Compound & Symmetry & Method & Remark & Magnetic moment per formula unit [μB] \\
\hline
RbPdCrF6 & Imma & r2SCAN+U & - & 1.00 \\
MoCrSi2 & P2_1 & DFT (PBEsol) & doubtful & 0.30 \\
BiScS2 & P2_1/m & r2SCANh & - & 0.00 \\
Cu2CrAlO4 & C2/m & DFT (PBEsol) & - & 0.00 \\
Rb4Pu3HfS8 & R-3m & r2SCAN+rVV10 & - & 16.0 \\
CaFe4As3 & Pnma & r2SCAN meta-GGA & - & 0.00 \\
LiNb2B6 & P6/mmm & r2SCAN+rVV10 & - & 0.00 \\
Cs2MnNiF6 & R3m & r2SCAN meta-GGA & another spin order may be lower & 2.0 \\
orthorhombic perovskite SrPbO3 & - & r2SCAN meta-GGA & - & 0.00 \\
AgCdGaTe3 & Cm & r2SCAN+rVV10 & - & 0.00 \\
TaCoRhZn & F-43m & r2SCAN meta-GGA & - & 0.00 \\
Zr3Ag4 & I4/mmm & r2SCAN meta-GGA & the magnetic order is undecided & 0.51 \\
Pt4Ni & I4/m & DFT (PBEsol) & - & 1.06 \\
SrCoO3 & P63/mmc & r2SCAN+U & the magnetic order is undecided & 1.0 \\
NbRuS4 & C2/c & r2SCAN+rVV10 & - & 0.00 \\
LaCrAs2 & R-3m & DFT (PBEsol) & other calculations of this phase find no net moment & 2.83 \\